Formula  Space group  Functional  Mean electronic dielectric constant ε∞  Coefficient of linear expansion at 300 K averaged over the three principal axes [ppm/K]  Mode-averaged Grüneisen parameter at T = 300 K  Cp(300 K) [J/(mol K)]  Entropy at 298.15 K [J/(mol K)]  n_avg (long-wavelength limit, mean over directions)
Sr₄H₄BrCl₃  No. 107  DFT (PBEsol)  3.810  20.61  1.633  228.2  322.2  1.952
YScTa2O8  P2  DFT (PBEsol)  4.910  2.333  0.320  228.0  232.2  2.216
Cs₃Br₂Cl  No. 164  DFT (PBEsol)  3.109  51.26  2.299  164.04  332.46  1.763
Sr₄SeS₃  No. 221  DFT (PBEsol)  5.004  13.88  1.477  194.08  285.76  2.237